At the r2SCAN meta-GGA level, Mg3Ti5C2O4 (space group #166) shows a unit cell volume (hexagonal axes) of 456.5 Å³ and a number of atoms in the cell of 42.

According to r2SCAN meta-GGA, Na6Ba3Zr26N39 (space group P1) has a unit-cell volume of 1076 Å³, a number of atoms in the cell of 74 and a volume per atom of 14.54 Å³.

At the r2SCAN meta-GGA level, Au12Zn5Al2 (space group #12) shows a unit cell volume (Z = 2) of 640.7 Å³.

According to DFT (PBEsol), ordered Hf0.5Ti0.5O2 (space group #115) has a volume of the unit cell of 61.45 Å³ and a number of atoms in the cell of 6.